Calculated properties

MnAu6Ga (C2/m)
functional: r2SCAN
magnetic moment: 0.57 Bohr magnetons per atom